Simulation summary

Within r2SCAN, Mn2YC2 in Fddd, orthorhombic is found to have a unit cell volume of 476.8 Å³, a number of formula units Z of 8 and a volume per atom of 11.92 Å³.
Within PET-OMAD-S (machine-learned potential), SnAu in I4/mmm, tetragonal is found to have a unit cell volume (4 atoms) of 90.96 Å³ and a volume per atom of 22.74 Å³.
Ge2C in Imma, orthorhombic was studied in PBEsol, where its unit cell volume (12 atoms) equals 180.0 Å³.
HfTaSe in P4/nmm was studied in r2SCAN+D4, where its unit cell volume equals 121.0 Å³ and its number of atoms in the cell equals 6.
Al9Co2Sr in P6/mmm, hexagonal was studied in r2SCAN, where its unit cell volume (12 atoms) equals 208.1 Å³ and its volume per atom equals 17.34 Å³.
Within r2SCAN, Cr2AlGa2La3O12 in P1, triclinic is found to have a unit cell volume (20 atoms) of 224.6 Å³ and a volume per atom of 11.23 Å³.
Within PBEsol, Al4InN4Sb in R3m, rhombohedral is found to have a unit cell volume (hexagonal axes, 30 atoms) of 419.9 Å³ and a volume per atom of 14.00 Å³.
Sn3Ga2InAg2 in C222, orthorhombic was studied in PBEsol, where its unit cell volume (16 atoms) equals 344.7 Å³.
In5MnLa in P4/mmm, tetragonal was studied in SevenNet-0 (machine-learned potential), where its unit cell volume (Z = 1) equals 174.8 Å³.
Be17Nb2 in R-3m, rhombohedral was studied in r2SCAN, where its unit cell volume (hexagonal axes, 57 atoms) equals 504.4 Å³ and its volume per atom equals 8.850 Å³.
PdMnAc2O6 in C2/m, monoclinic was studied in r2SCAN+U, where its unit cell volume equals 261.6 Å³, its number of formula units Z equals 2 and its volume per atom equals 13.08 Å³.
cesium sulfide (Cs2S) in P42/mnm, tetragonal was studied in r2SCAN+rVV10, where its unit cell volume (6 atoms) equals 318.7 Å³ and its volume per atom equals 53.12 Å³.
PdCa3Ba in Pm-3m, cubic was studied in PET-OMat-S (machine-learned potential), where its unit cell volume equals 195.6 Å³, its number of atoms in the cell equals 5 and its volume per atom equals 39.12 Å³.
Sr2TiSnO6 in Fm-3m was studied in vdW-DF-C09, where its unit cell volume equals 511.4 Å³ and its number of atoms in the cell equals 40.
spinel nickel cobalt sulfide was studied in LDA, where its unit cell volume (Z = 8) equals 761.2 Å³.
Within PBEsol, ZrCa2O4 in I4/mmm, tetragonal is found to have a unit cell volume of 198.8 Å³ and a number of atoms in the cell of 14.
Within r2SCAN, MgGe4O9 in P321, trigonal is found to have a unit cell volume of 483.4 Å³, a number of atoms in the cell of 42 and a volume per atom of 11.51 Å³.
Ag2GeSeS2 in Cmc21 was studied in r2SCAN, where its unit cell volume equals 565.0 Å³ and its number of formula units Z equals 4.
CaRbAs in P4/nmm, tetragonal was studied in r2SCAN+rVV10, where its unit cell volume equals 206.3 Å³ and its number of formula units Z equals 2.
Within PBE+D3, half-Heusler NiTiSb is found to have a unit cell volume (12 atoms) of 202.6 Å³.
Within PBEsol, ZnMgO2 in P3m1, trigonal is found to have a unit cell volume of 47.43 Å³ and a number of atoms in the cell of 4.
Ir3PtPb4O13 in R3m, rhombohedral was studied in r2SCAN, where its unit cell volume (hexagonal axes, 63 atoms) equals 815.2 Å³ and its volume per atom equals 12.94 Å³.
Ba4Mn4SiO28P7 in P1, triclinic was studied in r2SCAN+U, where its unit cell volume equals 581.7 Å³ and its number of formula units Z equals 1.
CaPbScIn in F-43m was studied in SOGGA, where its unit cell volume equals 401.7 Å³ and its number of formula units Z equals 4.